We ran DFT (r2SCAN) on HfGe in Cmcm and found that its unit cell volume (Z = 4) is 144.9 Å³.
When Pd$_{2}$PtHgIn$_{2}$ in Pmc2$_{1}$ is calculated with DFT (r2SCAN), the cell volume V (Z = 2) is 210.8 Å³.
When α-As2Te3 in C2/m is calculated with vdW-DF3-opt2, the conventional cell volume (20 atoms) is 570.0 Å³.
When Sm2Bi4O9 in Ibam is calculated with DFT (r2SCAN), the unit cell volume is 1046 Å³ and the number of formula units Z is 4.